Computed values

At the CHGNet 0.3.0 (machine-learned potential) level, tetragonal MoGeO4 (space group #113) shows a volume of the conventional unit cell of 131.9 Å³, a number of atoms in the cell of 12 and a volume per atom of 10.99 Å³. According to MACE-MPA-0 (machine-learned potential), orthorhombic ZnCdSSe (space group #26) has a unit-cell volume of 198.9 Å³ and a number of atoms in the cell of 8.